First-principles data

- orthorhombic ordered In0.5Al0.5As0.5Sb0.5 (Pmm2): DFT (PBEsol) volume of the conventional unit cell 114.0 Å³, number of atoms in the cell 4